Calculated properties

Formula	Space group	Method	Result
monoclinic lithium aluminum vanadium oxide Li$_{3}$Al$_{2}$VO$_{6}$	No. 12	r2SCAN+U	separation of the two highest valence bands in the VBM spin channel 0.10 eV
monoclinic manganese gallium oxide Mn$_{2}$Ga$_{4}$O$_{9}$	No. 15	r2SCAN+U	separation of the two highest valence bands in the VBM spin channel 0.01 eV
trigonal BaBiO$_{8}$P$_{2}$	No. 147	r2SCAN	separation of the two highest valence bands in the VBM spin channel 0.79 eV
CsCoScTe3	Cmcm	r2SCAN+rVV10	separation of the two highest valence bands in the VBM spin channel 0.15 eV
tetragonal BF$_{5}$Pd	No. 85	r2SCAN	separation of the two highest valence bands in the VBM spin channel 0.00 eV
monoclinic Na$_{2}$Cu(SO$_{4}$)$_{2}$·6H$_{2}$O	No. 14	r2SCAN	separation of the two highest valence bands in the VBM spin channel 0.00 eV; absolute energy difference between the majority- and minority-spin VBMs 0.65 eV
Li2AgTiF8	Cmmm	r2SCAN	separation of the two highest valence bands in the VBM spin channel 0.29 eV
SrMnF4	I41/a	r2SCAN+U	separation of the two highest valence bands in the VBM spin channel 0.15 eV
rhombohedral K3Ce3US8	R-3m	r2SCAN+rVV10	separation of the two highest valence bands in the VBM spin channel 0.00 eV; absolute energy difference between the majority- and minority-spin VBMs 2.14 eV
rhombohedral barium zirconium osmium oxide Ba$_{4}$ZrOs$_{3}$O$_{12}$	No. 166	r2SCAN	separation of the two highest valence bands in the VBM spin channel 0.03 eV
triclinic rubidium manganese ruthenium oxide RbMnRu$_{2}$O$_{8}$	No. 2	r2SCAN	separation of the two highest valence bands in the VBM spin channel 0.10 eV
orthorhombic scandium uranium sulfide ScUS$_{3}$	No. 63	r2SCAN	separation of the two highest valence bands in the VBM spin channel 0.11 eV